Computed values

Calculations on amorphous B0.7Y0.3O1.5 on GaN with r²SCAN with hybrid band edges (remark: a learned potential made the glass) yield a valence band step from B0.7Y0.3O1.5 to GaN of 1.546 eV.
With r2SCAN, we obtain for the (10-10) surface of La6 O12 Tc1 in R-3, no. 148 a γ_surf of 0.8 J m-2.
Calculations on CaB2C2 in I4/mcm with an optimally tuned hybrid yield a theoretical bandgap energy of 0.9 eV.
With r²SCAN+rVV10, we obtain for HfSe2 monolayer contacted by PtTe2 an unrelaxed work of separation W_sep of 0.265 J m-2, a height of the monolayer above the substrate surface of 3.457 Å, a work function Φ of the contact of 4.414 eV and a vacuum level (VL) shift due to the added sheet of 0.567 eV.
Calculations on Nb3Be on amorphous SiO2 with r²SCAN with HSE06 band edges (remark: a learned potential made the glass; doubtful) yield a p-type Schottky barrier height of 5.124 eV.
Calculations on Lu1 Na1 O2 in P6_3/mmc, no. 194 (pressurized to 4 GPa) with PBEsol yield an ε(0) of 14.
With r2SCAN, we obtain for Ga5 Zn6 in C2/m, no. 12 an interband ε2 at 3 eV of 8.9 and an interband ε2 at 5 eV of 1.8.
With r²SCAN + spin-orbit coupling, we obtain for Mg2AlSbO6 in R3 an energy separation of the spin-split valence bands of 7 meV and a conduction band spin-splitting energy of 0.00 meV.
Calculations on Gd1 Re4 Si2 in Pnnm, no. 58 with r2SCAN yield a stiffness coefficient c44 of 128 GPa, a stiffness coefficient c55 of 146 GPa and a stiffness coefficient c66 of 154 GPa.
Calculations on free carriers (electrons) in Ag1 Hg2 In1 Se4 in Cm, no. 8 with r²SCAN + spin-orbit coupling (remark: The undoped crystal's own electrons and holes change the coefficient by 10 μV/K or more up to 10¹⁸ per cm³ at 300 K, up to 10¹⁹ at 600 K and up to 10¹⁹ at 900 K, and the second set's often at heavier doping and lower temperature too. Those values hang on the gap, and on giving electrons and holes the same relaxation time. r2SCAN usually makes a gap too narrow. HSE06 gives these bands a gap of 0.23 eV) yield a 300 K Seebeck coefficient when doped to 1e+18 carriers per cubic centimeter of -46 uV/K, a 300 K Seebeck coefficient when doped to 1e+19 carriers per cubic centimeter of -64 uV/K and a 300 K Seebeck coefficient when doped to 1e+20 carriers per cubic centimeter of -21 uV/K.
With r²SCAN+rVV10, we obtain for Cu2 Hf1 S3 in P2_1/m, no. 11 a hull distance of 93 meV per atom, a cohesion energy of 4.96 eV/atom, a density of 5.84 g/cm³ and a ΔEf with SOC of -0.927 eV/atom.
Calculations on Ge1 Os1 S4 Sn2 in P1, no. 1 with r2SCAN yield a formation enthalpy of -0.4 eV/atom.
Calculations on Cl3 Cs1 Li2 in Pbcn, no. 60 with r²SCAN+rVV10 yield a ratio of bulk to shear moduli (K/G) of 2.31, a longitudinal elastic wave velocity (vl) of 3.46 km/s, a transverse acoustic velocity of 1.81 km/s, an average sound velocity of 2.03 km/s, a Debye temperature θD of 206 K and a minimum lattice thermal conductivity κ_min of 0.46 W/(m K).
With r2SCAN, we obtain for Fe1 In3 in P4_2/mnm, no. 136 (lattice fixed to that of RuIn3) an isotropic aggregate VS of 1.837 km/s and a Debye temperature (elastic) of 215.8 K.
Calculations on C3 Hf2 Zr2 in C2/m, no. 12 with r2SCAN yield a bulk resistivity times mean free path along the axis where the product is largest of 37.7 ×10⁻¹⁶ Ω m².
With r²SCAN+rVV10 shifted to the HSE06 gap, we obtain for Br1 Cl2 Ge1 I1 In2 in I4mm, no. 107 a refractive index at 589 nm (E ⊥ c) of 2.99 and an index of refraction along c at a wavelength of 589 nm of 3.01.